Calculated properties

Task: estimate the OFR2 result for TlAgSe2 in P-31m.
Answer: net magnetic moment 0.00 μB per formula unit

Task: estimate the r2SCAN meta-GGA result for Ta2Sb in P4/nmm.
Answer: magnetic moment per formula unit 0.00 μB